DFT results

PBEsol, harmonic predicts that tetragonal Be2KP2 (I4/mmm) (element: K) has a PBEsol first phonon gap edge ratio (upper/lower, 1 if gapless) of 1.13, a PBEsol zero-point energy of 55.5 meV atom⁻¹, a vibrational contribution to the entropy at T = 298 K from DFT-PBEsol of 114.5 J/(mol K), an average K vibrational frequency (PBEsol) of 118 cm-1, a mean force constant of K (PBEsol) of 35 N/m and a one-dimensional root mean square displacement of potassium atoms at 0 K (PBEsol) of 0.0628 Å. PBEsol, harmonic predicts that HfZr4Sb4 (Cmcm) has a PBEsol first phonon gap edge ratio (upper/lower, 1 if gapless) of 1, a PBEsol zero-point energy of 25.8 meV atom⁻¹, a vibrational contribution to the entropy at T = 298 K from DFT-PBEsol of 335.7 J/(mol K) and a harmonic C_v(298 K) from PBEsol of 215.1 J/(mol K). PBEsol, harmonic gives hexagonal AuGaHf (P-6m2) (element: Au) a PBEsol first phonon gap edge ratio (upper/lower, 1 if gapless) of 1.23, a PBEsol zero-point energy of 24.4 meV atom⁻¹, a vibrational contribution to the entropy at T = 298 K from DFT-PBEsol of 118.5 J/(mol K), an average Au vibrational frequency (PBEsol) of 106 cm-1, a mean force constant of Au (PBEsol) of 158 N/m and a one-dimensional root mean square displacement of gold atoms at 0 K (PBEsol) of 0.031 Å. PBEsol, harmonic gives β-Li2O3Ti a PBEsol first phonon gap edge ratio (upper/lower, 1 if gapless) of 1, a PBEsol zero-point energy of 70.7 meV atom⁻¹ and a vibrational contribution to the entropy at T = 298 K from DFT-PBEsol of 94.8 J/(mol K). In experiments on Li2O3Ti (C2/c), the standard entropy is 21.93 cal/(mol K) (298 K). PBEsol, harmonic gives trigonal HPd (P3m1) a PBEsol first phonon gap edge ratio (upper/lower, 1 if gapless) of 1.98, a PBEsol zero-point energy of 82.7 meV atom⁻¹, a vibrational contribution to the entropy at T = 298 K from DFT-PBEsol of 45.0 J/(mol K) and a harmonic C_v(298 K) from PBEsol of 33.8 J/(mol K). PBEsol, harmonic gives orthorhombic BaClInS2 (Pmc2_1) a PBEsol first phonon gap edge ratio (upper/lower, 1 if gapless) of 1.03, a PBEsol zero-point energy of 29.4 meV atom⁻¹ and a vibrational contribution to the entropy at T = 298 K from DFT-PBEsol of 185.5 J/(mol K). PBEsol, harmonic predicts that cubic GeHf (Fm-3m) (element: Ge) has a PBEsol first phonon gap edge ratio (upper/lower, 1 if gapless) of 1.3, a PBEsol zero-point energy of 29.4 meV atom⁻¹, a vibrational contribution to the entropy at T = 298 K from DFT-PBEsol of 70.2 J/(mol K), an average Ge vibrational frequency (PBEsol) of 200 cm-1, a mean force constant of Ge (PBEsol) of 182 N/m and a one-dimensional root mean square displacement of germanium atoms at 0 K (PBEsol) of 0.0369 Å. PBEsol, harmonic predicts that β-brass (CuZn) (Pm-3m) (element: Zn) has a PBEsol first phonon gap edge ratio (upper/lower, 1 if gapless) of 1, a PBEsol zero-point energy of 27.6 meV atom⁻¹, a vibrational contribution to the entropy at T = 298 K from DFT-PBEsol of 73.0 J/(mol K), a harmonic C_v(298 K) from PBEsol of 47.6 J/(mol K), an average Zn vibrational frequency (PBEsol) of 155 cm-1 and a one-dimensional root mean square displacement of zinc atoms at 298 K (PBEsol) of 0.111 Å. Experimentally, CuZn (Pm-3m) has a heat capacity of 49.2 J/(mol K) (298 K).